r2SCAN+rVV10 run on Cs2UO2Br4 (cesium uranyl bromide) (P21/c) finished: gravimetric heat capacity at constant volume (298 K) = 0.242 J/(g K)